Calculated properties

At the r²SCAN level, Ba13Mg2 (P-1, #2) shows a mean Bader charge on barium atoms of 0.26 e and a mean Bader charge on magnesium atoms of -1.62 e.

According to PBEsol, SrCaLa2Pt (P4/mmm, #123) has a heat of formation of -0.38 eV/atom.

According to r2SCAN+SOC, Sc2Co2Si (C2/c, #15) has an orbital moment μL of Sc for b-axis magnetisation of -0.001 Bohr magnetons and an orbital moment μL of Co for b-axis magnetisation of 0.036 Bohr magnetons.

At the r2SCAN+U level, MnS3O9 (Cc, #9) shows an AFM ordering temperature (TN) of 5.0 K, a T_MFA of 7.2 K, a Weiss temperature θW of -7.3 K, a bandwidth of the spin-wave dispersion of 0.75 meV, a fastest spin-wave speed of 0.42 km/s and a magnon velocity (minimum) of 0.30 km/s.

According to r2SCAN with HSE06 band edges, F on Se's site in Be2SeS (I-42d) has a number of singly occupied orbitals in the +1 charge state of 0.00, a number of singly occupied orbitals in the 0 charge state of 1 and a number of singly occupied orbitals in the -1 charge state of 0.00.

At the r2SCAN+rVV10 level, Rb3KPo2 (P-4m2, #115) shows a heat of formation of -1.05 eV/atom.

According to r²SCAN, CaMg3Sb2N6 (P1, #1) has a theoretical density of 4.253 g/cc, an avg. NN distance rNN of 2.024 Å, an a-axis lattice constant of 5.376 Å, a b lattice parameter of 6.065 Å, a c of 6.079 Å and an average Sb-site bond length (4 nearest neighbors) of 1.997 Å.

At the r²SCAN level, GaAl3PAs3 (Amm2) (-3% biaxial strain in the (001) plane) shows a longest As bond length in the first coordination shell of 2.439 Å and an ε⊥ (normal to the (001) plane) of 2.738 %.

At the r2SCAN+U level, Li2CoGeO4 (Pc) shows a magnitude of e²qQ/h at the Ge site of 3.59 MHz and a position of the highest-frequency peak in the germanium NQR spectrum of 0.547 MHz.

According to r²SCAN, Mg4Au5In (P4/mmm, #123) has a K0 of 89 GPa.

At the r2SCAN+U level, ludlamite Fe3(PO4)2·4H2O shows a K0 of 72 GPa.

According to HSE06, Rb2PdF3Cl (Amm2, #38) has a CBM effective mass of 1.89 m_0.

According to r²SCAN, L12 AgAu3 (Pm-3m, #221) has a theoretical density of 16.64 g/cc, a formation energy ΔEcp relative to the most competing phases of -6 meV/atom, an E_coh of 3.34 eV/atom and a density of states at the Fermi level of 0.27 per eV per atom.

According to r2SCAN+rVV10, tellurium(IV) oxide (Pnma, #62) has a mean Bader charge on tellurium atoms of 2.41 e and a mean Bader charge on oxygen atoms of -1.21 e.

According to r2SCAN+U, the α-chromium sesquioxide(10-11) surface (top layer O, then Cr, O and Cr, from the bulk band edges) has a surface ionization potential (IP) of 6.29 eV.

According to r2SCAN+rVV10, CdGaSbSe (R3m, #160) has an elastic constant C11 of 92.1 GPa, an elastic constant C12 of 36.0 GPa, an elastic constant C13 of 32.2 GPa, an elastic constant C33 of 104 GPa, an elastic constant C44 of 20.0 GPa and an elastic constant C14 of -7.7 GPa.

According to WC, Pt2AgGa (P4/mmm, #123) has an average DOS within approximately ±0.4 eV of the Fermi level of 0.251 states/eV per atom.

According to r2SCAN+U, Ca3Mn2O6 (I4/mmm, #139) has an elastic shear modulus of 82.5 GPa, a Young's modulus of 206 GPa, a negative ratio of transverse to axial strain of 0.25, a theoretical density of 4.06 g/cc, a bulk modulus (K) of 134 GPa and an elastic anisotropy (universal index) of 0.26.

At the r²SCAN level, SnNb3(PO4)6 (R3, #146) shows an effective DOS Nv (T = 300 K) of 6.3e+20 cm^-3.

At the HSE06 level, the Be_Al-Ge_Al complex in wurtzite aluminium nitride (remark: shallow levels aren't counted) shows a q_max (most positive stable charge) of 1 e and a lowest charge at which the defect is stable of -2 e.

According to r2SCAN+rVV10 with HSE06 band edges, the Sb_Te defect in smirnite (Bi2O2(TeO3)) (at the defect's most favorable μ limit) has a formation energy with the Fermi level at midgap of 1.18 eV.

At the AM05 level, Au4Zn2Al (I4/mmm) (+1.6% biaxial strain in the (001) plane) (remark: doubtful: it relaxed to a cell whose proportions differ from the given one's by over 8%) shows a calculated band gap of 0.00 eV.

At the HSE06+SOC level, negative charge carriers (e⁻) in La2O2(O2) (C2/m, #12) shows a maximum power factor divided by relaxation time at 300 K of 8.7 ×10¹⁰ W/(m K² s), a maximum power factor divided by relaxation time at 600 K of 31 ×10¹⁰ W/(m K² s) and a maximum power factor divided by relaxation time at 900 K of 52 ×10¹⁰ W/(m K² s).

According to r²SCAN, ε-zirconium(II) hydride has a closest Zr–H contact distance of 2.08 Å.